Simulation summary

monoclinic Sr2MnWO6 (P21/c, No. 14) by r²SCAN+U -> sizes of spin moments (with spin-orbit coupling, Mn) 4.20 μB